First-principles data

At the PBEsol level, orthorhombic NaAcPb₂Se₂S₂ [Imm2] shows a unit cell volume (Z = 2) of 438.0 Å³.
At the PBEsol level, Ba<sub>2</sub>Bi<sub>3</sub> [Immm, No. 71] shows a unit cell volume (10 atoms) of 375.4 Å³.
According to PBE, Na2CaNI [P4/mmm] has a unit-cell volume of 116.7 Å³, a number of formula units Z of 1 and a volume per atom of 23.33 Å³.
At the r²SCAN+rVV10 level, CsMg<sub>5</sub>H<sub>11</sub> [P-42<sub>1</sub>m, No. 113] shows a unit cell volume (Z = 2) of 423.6 Å³.
According to r2SCAN, AgScSe<sub>2</sub> [R-3m, No. 166] has a unit cell volume (hexagonal axes, 12 atoms) of 264.4 Å³.
At the PET-OMat-S (machine-learned potential) level, TaP [I4<sub>1</sub>md, No. 109] shows a unit cell volume (Z = 4) of 127.4 Å³.
At the LDA level, Ba2H3Br [P-3m1] shows a cell volume V of 120.6 Å³ and a number of atoms in the cell of 6.
According to HSE06, BeCd<sub>3</sub>Te<sub>4</sub> [I-42m, No. 121] has a cell volume V (16 atoms) of 504.1 Å³.
According to PBEsol, HfTaC [R3m, No. 160] has a cell volume (hexagonal axes) of 132.4 Å³, a number of formula units Z of 3 and a volume per atom of 14.71 Å³.
At the r2SCAN level, BaPdAl<sub>3</sub> [I4mm, No. 107] shows a volume of the conventional unit cell of 224.3 Å³, a number of atoms in the cell of 10 and a volume per atom of 22.43 Å³.
According to r2SCAN, CSi5 [P-6m2] has a unit cell volume (Z = 2) of 200.1 Å³.
According to PBE, HfZrCN [P3m1, No. 156] has a unit cell volume of 49.59 Å³, a number of formula units Z of 1 and a volume per atom of 12.40 Å³.
According to r2SCAN, Cs<sub>2</sub>ZrBi<sub>2</sub> [Ibam, No. 72] has a conventional cell volume of 1002 Å³, a number of formula units Z of 4 and a volume per atom of 50.09 Å³.
According to non-SCC DFTB (tight binding), alpha-Si<sub>3</sub>N<sub>4</sub> has a volume of the conventional unit cell of 291.0 Å³ and a number of atoms in the cell of 28.
According to PET-MAD-S 1.6 (machine-learned potential), Zr<sub>4</sub>N<sub>5</sub> [C2/m, No. 12] has a cell volume V (Z = 2) of 238.8 Å³.
At the PBE level, Lu<sub>2</sub>ScAlO<sub>6</sub> [P4/mmm, No. 123] shows a unit cell volume of 113.8 Å³, a number of formula units Z of 1 and a volume per atom of 11.38 Å³.